DFT results

DFT (r2SCAN) run on layered perovskite MgK2F4 finished: theoretical density = 2.88 g/cc, formation energy ΔE_cp relative to the most competing phases = -3 meV/atom, E_coh = 4.39 eV per atom [expt.: density 2.88 g/cm³ (pycnometry)]
r²SCAN+rVV10 run on NH4CrCl3 (P-1) finished: theoretical density = 2.29 g/cc, formation energy ΔE_cp relative to the most competing phases = 0 meV/atom, E_coh = 3.38 eV per atom
r²SCAN+rVV10 run on rocksalt potassium chloride finished: theoretical density = 2.04 g/cc, formation energy ΔE_cp relative to the most competing phases = -344 meV/atom, E_coh = 3.41 eV per atom [expt.: density 1.993 g/cm³ (sylvite), cohesive energy 3.45 eV per atom (from formation heats)]
DFT (PBEsol) run on AgTa3 (Pm-3m) finished: theoretical density = 15.58 g/cc, average nearest-neighbor distance = 2.905 Å, unit-cell edge length a = 4.109 Å, average Ta-site bond length (12 nearest neighbors) = 2.905 Å
DFT (r2SCAN) run on YZrP (Pnma) finished: theoretical density = 5.49 g/cc, E_coh = 5.54 eV per atom, electronic DOS g(E_F) = 0.724 per eV per atom
DFT (LDA) run on Ti2Bi2Po2S3 (P-6m2) finished: theoretical density = 8.23 g/cc, electronic DOS g(E_F) = 1.05 per eV per atom
r²SCAN+rVV10 run on Y3LaP4 (C2/m) finished: theoretical density = 4.59 g/cc, formation energy ΔE_cp relative to the most competing phases = 16 meV/atom, E_coh = 5.78 eV per atom, electronic DOS g(E_F) = 0.07 per eV per atom
DFT (r2SCAN) run on VNaH4 (P4/mmm), no spin finished: theoretical density = 2.77 g/cc, E_coh = 2.62 eV per atom, electronic DOS g(E_F) = 0.134 per eV per atom
r²SCAN+rVV10 run on InAgGeS4 (I-4) finished: theoretical density = 4.16 g/cc, E_coh = 3.66 eV per atom
DFT (r2SCAN) run on SnHfO3 (R3m) finished: theoretical density = 7.99 g/cc, formation energy ΔE_cp relative to the most competing phases = 142 meV/atom
DFT (r2SCAN) run on LiTl2AlF6 (Fm-3m) finished: theoretical density = 6.85 g/cc, E_coh = 4.43 eV per atom
DFT (r2SCAN) run on CrLiGe2O6 (R3) finished: theoretical density = 5.42 g/cc, E_coh = 4.99 eV per atom